We ran DFT (r2SCAN) on SrMgAg2In2 (space group P-3m1, No. 164) (-0.5% biaxial strain in the (0001) plane) and found that its density of states within about 0.2 eV of the Fermi energy is 0.393 states/eV per atom and its avg. in-plane stress (+ = tension) is -0.710 GPa.
We ran r2SCAN+SOC on MgTi3Ru4 (space group R-3m, No. 166) (+2% biaxial strain in the (0001) plane, other dimensions held) and found that its density of states within about 0.2 eV of the Fermi energy is 0.663 states/eV per atom, its E_strained − E_unstrained is 15.54 meV/atom and its avg. in-plane stress (+ = tension) is 8.207 GPa.
We ran DFT (LDA) on WZrS4 (space group Cmm2, No. 35) and found that its density of states within about 0.2 eV of the Fermi energy is 0.587 states/eV per atom.
We ran WC on NiZnTe (space group F-43m) and found that its density of states within about 0.2 eV of the Fermi energy is 0.296 states/eV per atom and its ⟨vF⟩ is 5.469 10⁵ m/s.
We ran DFT (LDA) on Hf2Mn3Ir (space group R-3m, No. 166) (spins 120° order) and found that its density of states within about 0.2 eV of the Fermi energy is 1.264 states/eV per atom and its maximum local spin moment is 0.565 μB.
We ran DFT (r2SCAN) on Ge2SSe2Te (space group P3m1) and found that its density of states within about 0.2 eV of the Fermi energy is 0.321 states/eV per atom.
We ran hybrid DFT (HSE06) on a thin film exposing the (100) face of Hf2IrSi2 (about 8 Å thick (on the ordered crystal's own axes), with Ni for the outermost Ir) and found that its density of states within about 0.2 eV of the Fermi energy is 0.556 states/eV per atom.
When VMo2NbC4 (space group Cmmm, No. 65) is calculated with hybrid DFT (HSE06), the density of states within about 0.2 eV of the Fermi energy is 0.403 states/eV per atom.